Simulation summary

Ta3Mn2Ni [Cmmm] by PBEsol => volume of the unit cell (12 atoms) 167.2 Å³
PdPt3Se8 [R-3, #148] by PET-OMat-S (machine-learned potential) => cell volume V (hexagonal axes, 36 atoms) 732.7 Å³, volume per atom 20.35 Å³